DFT results

With PET-OMat-S (machine-learned potential), we obtain for VNbN2 (Cmc21) a conventional cell volume (16 atoms) of 159.0 Å³ and a volume per atom of 9.937 Å³.
Calculations on InPd2Ca (Fm-3m) with DFT (PBE) yield a unit cell volume of 313.6 Å³, a number of formula units Z of 4 and a volume per atom of 19.60 Å³.